Computed values

Calculations on rhombohedral ZnSc₂TiO₆ (R3) with RPBE yield a volume of the unit cell (hexagonal axes, Z = 3) of 350.3 Å³. Calculations on tetragonal UTa₄Si₃ (I4/mcm) with PBE yield a cell volume of 558.1 Å³ and a number of atoms in the cell of 32. With PW91, we obtain for CsCl-type LiAu (Pm-3m) a conventional cell volume (2 atoms) of 30.50 Å³ and a volume per atom of 15.25 Å³. Calculations on tetragonal ZrAgGa₂ (P4/mmm) with r2SCAN yield a unit cell volume of 70.04 Å³ and a number of atoms in the cell of 4. Calculations on Ta5WN3 (Cm) with MACE-MPA-0 (machine-learned potential) yield a volume of the unit cell of 240.8 Å³ and a number of formula units Z of 2. Calculations on Zn5HgS6 (P1) with LDA yield a unit cell volume of 213.8 Å³ and a number of formula units Z of 1. Calculations on Mn5Ge (Cmmm) with revTPSS yield a volume of the conventional unit cell (12 atoms) of 139.2 Å³ and a volume per atom of 11.60 Å³. Calculations on pyrite-type SiO₂ with PET-OMat-S (machine-learned potential) yield a unit-cell volume (12 atoms) of 90.43 Å³ and a volume per atom of 7.535 Å³. Calculations on Cd2HgZnSe4 (Amm2) with Stillinger-Weber (force field) yield a volume of the conventional unit cell of 423.9 Å³ and a number of atoms in the cell of 16. Calculations on Y3Si (Pnma) with SevenNet-l3i5 (machine-learned potential) yield a unit cell volume (Z = 4) of 440.5 Å³. With r2SCAN, we obtain for Zn3Ti2N4 (R3m) a unit cell volume (hexagonal axes, Z = 3) of 325.6 Å³. Calculations on triclinic Hg₂SiTe₄ (P1) with PET-MAD-S 1.6 (machine-learned potential) yield a volume of the conventional unit cell of 487.0 Å³ and a number of formula units Z of 2. With r2SCAN, we obtain for hexagonal BaNb₄O₁₁ (P6₃22) a unit-cell volume of 433.0 Å³, a number of atoms in the cell of 32 and a volume per atom of 13.53 Å³. With LDA, we obtain for FeNbO4 (Cmmm) (remark: not the ground state) a cell volume V of 128.5 Å³ and a number of formula units Z of 2. Calculations on FeMoO4Br (Cm) with r2SCAN+U+rVV10 yield a unit cell volume of 238.6 Å³ and a number of atoms in the cell of 14. Calculations on tetragonal KCu₄Se₃ (P4/mmm) with r2SCAN yield a volume of the conventional unit cell (Z = 1) of 155.4 Å³.